| Crystal | Symmetry | Theory | Volume of the conventional unit cell [Å³] | Number of formula units Z | Volume per atom [Å³] |
|---|---|---|---|---|---|
| Cs2SO3 | No. 164 | SevenNet-l3i5 (machine-learned potential) | 291.1 | 2 | 24.26 |